Q: What does r²SCAN give for La2Zn17 (#166)?
A: The mean energy of a set of vacancies is 1.03 eV.

Q: What does r²SCAN give for Cu3Al2 (#166)?
A: The mean energy of a set of vacancies is 0.06 eV.

Task: estimate the r²SCAN result for YRh2Si2 (#139).
Answer: mean energy of a set of vacancies 2.11 eV

Task: estimate the r²SCAN result for NiPt3Si4 (P21/m).
Answer: mean energy of a set of vacancies 0.32 eV

Task: estimate the r²SCAN result for NbRu3 (#194).
Answer: mean energy of a set of vacancies 2.17 eV